DFT results

compound; symmetry; theory; remark; result
calcium disulfate; P-1; PBEsol; -; cell volume V (20 atoms) 337.0 Å³
coesite (silicon(IV) oxide); C2/c; PBEsol; -; unit-cell volume (Z = 16) 555.6 Å³
ordered Ga0.5Al0.5P; R3m; r²SCAN; -; "conventional cell volume (hexagonal axes) 244.4 Å³; number of atoms in the cell 12; volume per atom 20.37 Å³"
SnSi2O6; C2; PET-OMAD-S (machine-learned potential); -; volume of the unit cell (18 atoms) 255.0 Å³
zincblende beryllium selenide; F-43m; r2SCANh; -; volume of the conventional unit cell (Z = 4) 137.2 Å³
MnNi5Al4; P4/mmm; PBEsol; -; "unit-cell volume 117.5 Å³; number of atoms in the cell 10"
H2InCl5; P1; HSE06+D3(BJ); -; "cell volume 194.4 Å³; number of atoms in the cell 8"
intermetallic HfNiCuIn; F-43m; SCAN+rVV10; -; cell volume (Z = 4) 241.3 Å³
Ta3V2CN4; P-6m2; r²SCAN; -; "unit cell volume 100.7 Å³; number of formula units Z 1"
HgMgSeTe; R3m; CHGNet 0.3.0+D3(BJ) (machine-learned potential); doubtful: it relaxed to a cell whose proportions differ from the given one's by over 8%; "cell volume V (hexagonal axes) 355.7 Å³; number of formula units Z 3; volume per atom 29.64 Å³"
titanium carbide (Ti5C6); Cmmm; PBEsol; -; "unit cell volume (22 atoms) 212.2 Å³; volume per atom 9.646 Å³"
VMoSiC3; P3m1; PET-MAD-S 1.6 (machine-learned potential); -; "cell volume 69.12 Å³; number of atoms in the cell 6; volume per atom 11.52 Å³"
intermetallic Hf2Rh3Pt3; Pmmm; r²SCAN; -; "unit cell volume 123.8 Å³; number of atoms in the cell 8"
CsAuF6; R-3; r2SCAN+D3(BJ)-ATM; -; "cell volume (hexagonal axes, Z = 3) 418.1 Å³; volume per atom 17.42 Å³"
silver zinc indium oxide (AgZn2InO4); I-42m; PBEsol; -; "unit cell volume 218.3 Å³; number of formula units Z 2; volume per atom 13.64 Å³"
In2AlAsSb2; I-4m2; PBEsol; -; unit cell volume (12 atoms) 367.6 Å³